DFT results

| Crystal | Space group | Functional | Calculated excess of the optical onset over the energy gap [eV] | Photon energy at which the direct absorption coefficient reaches 10 μm⁻¹ [eV] | α at 589 nm (direct transitions only) [per μm] | Photovoltaic efficiency limit of a 0.5 μm film from direct optical transitions [%] |
|---|---|---|---|---|---|---|
| CaMn2PN | Cmcm | r2SCAN shifted to the HSE06 gap | 0.16 | 1.40 | 9.4 | 28.6 |
| CuScSnSe3 | P21/m | r2SCAN shifted to the HSE06 gap | 0.53 | 2.42 | 1.2 | 18.3 |
| Cs3CoCl7 | P21/c | r2SCAN+U+rVV10 shifted to the HSE06 gap | 0.09 | 1.39 | 17 | 30.0 |
| Bi4SnS7 | P-3m1 | r2SCAN shifted to the HSE06 gap + SOC | 0.26 | 1.40 | 29 | 13.3 |